DFT results

LuTa3O9 [P21/m] by PBEsol → unit cell volume (26 atoms) 314.9 Å³
Sr3GaO (strontium gallium oxide) [Pm-3m] by r2SCAN → volume of the unit cell (Z = 1) 134.5 Å³